First-principles data

r²SCAN run on InAu₃Y₂ (space group Fmmm) finished: ε2 at 3 eV excluding the intraband (Drude) term = 8.4, ε2 at 5 eV excluding the intraband (Drude) term = 7.4
r2SCAN+rVV10 run on AuBaP (space group P6₃/mmc) finished: ε2 at 0.5 eV excluding the intraband (Drude) term = 16, ε2 at 0.75 eV excluding the intraband (Drude) term = 12, ε2 at 1 eV excluding the intraband (Drude) term = 6.7, ε2 at 1.25 eV excluding the intraband (Drude) term = 6.1, ε2 at 1.5 eV excluding the intraband (Drude) term = 7.4, ε2 at 2 eV excluding the intraband (Drude) term = 10